Simulation summary

With PET-MAD-S 1.6+D3(BJ) (machine-learned potential), we obtain for rhombohedral AsSbSTe$_{2}$ (space group R3m, rhombohedral) a unit-cell volume (hexagonal axes, Z = 3) of 416.8 Å³.

With DFT (r2SCAN), we obtain for SrPtSi2 (space group Cmcm) a unit-cell volume (Z = 4) of 320.0 Å³ and a volume per atom of 20.00 Å³.

With hybrid DFT (HSE06), we obtain for orthorhombic InZn$_{2}$AgS$_{4}$ (space group Pmn2$_{1}$, orthorhombic) a unit-cell volume of 355.7 Å³, a number of atoms in the cell of 16 and a volume per atom of 22.23 Å³.

With DFT (r2SCAN), we obtain for triclinic Ti$_{3}$HfCN$_{2}$ (space group P1, triclinic) a unit-cell volume (14 atoms) of 163.5 Å³.

Calculations on Na3HF2 (space group C2/m) with PET-MAD-S 1.6 (machine-learned potential) yield a unit-cell volume of 299.3 Å³ and a number of formula units Z of 4.

Calculations on rhombohedral Fe$_{2}$Ni$_{3}$LiO$_{8}$ (space group R-3m, rhombohedral) with r²SCAN+U yield a unit-cell volume (hexagonal axes, 42 atoms) of 407.0 Å³.

Calculations on monoclinic La$_{3}$SbBiAs (space group C2/c, monoclinic) with hybrid DFT (HSE06) yield a unit-cell volume (Z = 4) of 805.4 Å³ and a volume per atom of 33.56 Å³.

Calculations on monoclinic Si$_{3}$C$_{2}$Ge (space group Cm, monoclinic) with MACE-MPA-0 (machine-learned potential) (remark: doubtful: it relaxed to a cell whose proportions differ from the given one's by over 8%) yield a unit-cell volume of 320.3 Å³, a number of atoms in the cell of 24 and a volume per atom of 13.34 Å³.

Calculations on hexagonal Sn$_{2}$CrZr$_{6}$ (space group P-62m, hexagonal) with DFT (r2SCAN) yield a unit-cell volume of 199.6 Å³ and a number of atoms in the cell of 9.

Calculations on rhombohedral Bi$_{3}$PbMg$_{5}$Li$_{3}$ (space group R3m, rhombohedral) with r²SCAN+rVV10 yield a unit-cell volume (hexagonal axes) of 931.3 Å³ and a number of atoms in the cell of 36.

With r²SCAN+rVV10, we obtain for Ge2MoS7 (space group P21/m) a unit-cell volume of 789.2 Å³, a number of atoms in the cell of 40 and a volume per atom of 19.73 Å³.

With PBE0, we obtain for Y7AlGeSi7O28 (space group P1) a unit-cell volume (Z = 1) of 552.6 Å³.

Calculations on SrGa2Se4 (space group Cccm) with r²SCAN+rVV10 yield a unit-cell volume of 743.1 Å³ and a number of atoms in the cell of 28.

With mBEEF, we obtain for In3Al2As3Sb2 (space group Imm2) a unit-cell volume (20 atoms) of 572.5 Å³ and a volume per atom of 28.63 Å³.

With DFT (r2SCAN), we obtain for cubic IrPTe (space group P2$_{1}$3, cubic) a unit-cell volume of 222.9 Å³ and a number of formula units Z of 4.

Calculations on orthorhombic CdSiAsN (space group I2$_{1}$2$_{1}$2$_{1}$, orthorhombic) with DFT-PBEsol yield a unit-cell volume (16 atoms) of 275.7 Å³.